We ran PBEsol on In4 S1 Te5 (Cm, No. 8) and found that its volume of the conventional unit cell is 678.2 Å³ and its number of formula units Z is 2.
When berthierite (FeSb2S4) (Pnma, No. 62) is calculated with HSEsol, the unit cell volume (28 atoms) is 603.1 Å³.